Simulation summary

With PET-OMat-S (machine-learned potential), we obtain for GaIn2N4Sc (Amm2) a unit cell volume (16 atoms) of 233.9 Å³.
With r²SCAN+U+rVV10, we obtain for F8MnSb (P-1) a conventional cell volume of 255.4 Å³ and a number of formula units Z of 2.
With DFT-r2SCAN, we obtain for F3KPd (Pm-3m) a unit cell volume (5 atoms) of 77.55 Å³.
Calculations on AlSb (F-43m) with PET-MAD-S 1.6 (machine-learned potential) yield a cell volume of 236.6 Å³ and a number of formula units Z of 4.
With DFT-PBE, we obtain for Pr3MnBi5 (P63/mcm) a unit cell volume of 535.5 Å³, a number of atoms in the cell of 18 and a volume per atom of 29.75 Å³.
With rev-vdW-DF2, we obtain for SnWS2Se2 (P3m1) a unit-cell volume of 131.9 Å³ and a number of atoms in the cell of 6.
Calculations on Sc2SiZr6 (Immm) with MACE-MPA-0 (machine-learned potential) yield a unit cell volume of 390.6 Å³, a number of formula units Z of 2 and a volume per atom of 21.70 Å³.
With WC, we obtain for Ca2O3SZn2 (Pmm2) a unit cell volume of 109.7 Å³ and a number of atoms in the cell of 8.
With PBE+D3(BJ), we obtain for MoS6W2 (Cm) a unit-cell volume of 311.5 Å³ and a number of formula units Z of 2.
With DFT-r2SCAN, we obtain for ordered AlP0.5As0.5 (R3m) a conventional cell volume (hexagonal axes, 12 atoms) of 260.7 Å³.
With SevenNet-0 (machine-learned potential), we obtain for HfNbO4 (I41/a) a cell volume V of 270.1 Å³, a number of formula units Z of 4 and a volume per atom of 11.25 Å³.
With DFT-HSE06, we obtain for Al3Fe2Ru (P4/mmm) (remark: doubtful: it relaxed to a cell whose proportions differ from the given one's by over 8%) a unit-cell volume (Z = 1) of 79.76 Å³ and a volume per atom of 13.29 Å³.
With vdW-DF2, we obtain for ordered Mg0.2Zn0.8O (I-4m2) a unit cell volume of 257.9 Å³ and a number of atoms in the cell of 20.
Calculations on NiAs-type MoN (P63/mmc) with RPBE yield a unit cell volume of 40.86 Å³, a number of formula units Z of 2 and a volume per atom of 10.21 Å³.
Calculations on wurtzite MgTe with DFT-r2SCAN yield a volume of the unit cell (4 atoms) of 135.3 Å³.
Calculations on GeSi (I-4m2) with DFT (LDA) yield a volume of the unit cell of 65.54 Å³ and a number of formula units Z of 2.
Calculations on CdS2Zn (Cm) with DFT-PBEsol yield a volume of the unit cell of 351.0 Å³ and a number of formula units Z of 4.
With DFT-PBEsol, we obtain for C2FeNiO6 (R-3) a volume of the unit cell (hexagonal axes, Z = 3) of 271.9 Å³ and a volume per atom of 9.063 Å³.
Calculations on Ga2B2N3P (Pmm2) with DFT (LDA) yield a conventional cell volume (Z = 1) of 104.7 Å³.
With optB86b-vdW, we obtain for Br3La4Rh2 (P-3m1) a cell volume of 269.4 Å³ and a number of atoms in the cell of 9.
Calculations on AlN4Y3 (P3m1) with DFT-PBEsol yield a unit cell volume of 126.8 Å³ and a number of formula units Z of 1.
With DFT-PBEsol, we obtain for Al3Ga2Mg2 (C2/m) a unit cell volume of 254.3 Å³ and a number of formula units Z of 2.
Calculations on V3TcO6 (R3) with r²SCAN+U yield a unit-cell volume (hexagonal axes, 30 atoms) of 308.7 Å³ and a volume per atom of 10.29 Å³.
Calculations on Cd3PbSe4 (I-42m) with SOGGA yield a unit cell volume (Z = 2) of 485.6 Å³ and a volume per atom of 30.35 Å³.
Calculations on Cd2InMg6Se9 (P1) with HSEsol yield a cell volume (36 atoms) of 965.2 Å³.
With DFT-PBEsol, we obtain for Cu2HgS2Se2Si (Fmm2) a unit-cell volume (Z = 4) of 651.5 Å³ and a volume per atom of 20.36 Å³.
With MACE-MPA-0 (machine-learned potential), we obtain for Ti4InAlC2 (P-6m2) a volume of the conventional unit cell of 116.3 Å³, a number of atoms in the cell of 8 and a volume per atom of 14.54 Å³.
With DFT-r2SCAN, we obtain for Ag5Au3O8 (P-1) a unit cell volume (Z = 1) of 242.2 Å³ and a volume per atom of 15.14 Å³.
Calculations on O5SnW (Pmn21) with RPBE yield a unit-cell volume of 211.1 Å³ and a number of formula units Z of 2.
Calculations on FeNbO4 (I41md) with r²SCAN+U yield a cell volume V of 267.8 Å³ and a number of atoms in the cell of 24.
With r²SCAN+rVV10, we obtain for Al2Ge2O5 (P-3m1) a conventional cell volume of 97.93 Å³ and a number of formula units Z of 1.
With BLYP, we obtain for WC-type CTa (P-6m2) a unit cell volume of 24.05 Å³, a number of formula units Z of 1 and a volume per atom of 12.02 Å³.